Simulation summary

When interstitial Co in Ho3ONSe2 (C2/m) is calculated with the study of a defect in HSE06 (with r2SCAN's lattice and size correction) (remark: 4f levels left out), the defect's donor level by HSE06, below the conduction-band bottom is 0.39 eV and the defect's deepest level by HSE06, from the nearer band edge is 1.46 eV.
When interstitial H in Cs2AgScI6 (I4/m) is calculated with the study of a defect in HSE06 (with r2SCAN's lattice and size correction), the defect's donor level by HSE06, below the conduction-band bottom is 1.15 eV, the defect's acceptor level by HSE06, above the valence-band top is 1.93 eV, the defect's deepest level by HSE06, from the nearer band edge is 1.15 eV and the formation energy of interstitial H⁺ at the valence-band top, from H2 gas, by HSE06 is 0.33 eV.